At the DFT-r2SCAN level, tetragonal Er2 Ga10 Os3 (No. 127) shows a unit cell volume (30 atoms) of 492.9 Å³ and a volume per atom of 16.43 Å³. According to DFT-PBEsol, tetragonal Al1 B1 Sb2 (No. 115) has a unit cell volume (8 atoms) of 184.1 Å³. According to DFT-r2SCAN, hexagonal Cu1 Ga1 Hf1 (No. 194) has a unit cell volume of 95.82 Å³ and a number of formula units Z of 2. According to SevenNet-l3i5 (machine-learned potential), tetragonal Cr1 Ni5 (No. 123) has a unit cell volume (Z = 1) of 65.57 Å³. According to rev-vdW-DF2, gamma-copper monoiodide has a unit cell volume (Z = 4) of 219.7 Å³. According to rev-vdW-DF2, MgLiCuSnS4 (I-4) has a unit cell volume of 349.9 Å³, a number of atoms in the cell of 16 and a volume per atom of 21.87 Å³. According to TM, hexagonal Hf1 P1 Pd1 (No. 189) has a unit cell volume (Z = 3) of 138.2 Å³. According to DFT-r2SCAN, monoclinic Sr$_{2}$ScSbO$_{6}$ has a unit cell volume (20 atoms) of 260.6 Å³ and a volume per atom of 13.03 Å³.